formula	space group	functional	remark	result
Am2CuRbS4	Cmcm	DFT (r2SCAN)	-	net magnetic moment per formula unit 12.0 μB
VZrGe2	P4/nmm	DFT (r2SCAN)	the magnetic order is undecided	magnetic moment 0.00 μB/formula unit
VTi2Li2O7	P2_1/m	PBE+U	another spin order may be lower	magnetic moment 1.00 μB/formula unit
CrVBO7	P1	r²SCAN+U	-	net magnetic moment 0.00 μB/formula unit
VWSeTe3	P3m1	DFT (LDA)	another spin order may be lower	total spin moment 0.72 μB per formula unit
Mg3Cr6Pt5Cd	R3m	DFT-PBE	-	net magnetic moment 0.4 μB per formula unit
ZnPdNi3Co3	P4mm	AM05	another spin order may be lower	total magnetic moment 6.88 μB/formula unit
ZnGdI5	C2/c	DFT (r2SCAN)	the magnetic order is undecided	net moment per formula unit 0.00 μB
C2S2F4	Pbca	HSE06+D3	-	total magnetic moment per formula unit 0.00 μB
magnesium orthotellurate	R3	DFT (r2SCAN)	-	net moment 0.00 μB/formula unit
CuPt-ordered In2AsP	R3m	DFT (r2SCAN)	-	magnetic moment 0.00 μB per formula unit
NiCoHfSi2	I-4m2	DFT-PBE	other calculations of this phase find no net moment	total magnetic moment 0.73 μB/formula unit
CaO2H2	P2_1/c	DFT-PBE	-	magnetic moment 0.00 μB/formula unit
NiGaV6	Pm-3	DFT-PBEsol	-	net moment 1.25 μB/formula unit
germanium diselenide	C2/m	r²SCAN+rVV10	-	total spin moment per formula unit 0.00 μB
V2Br5Cl	P1	r²SCAN+U+rVV10	-	magnetic moment 0.00 μB/formula unit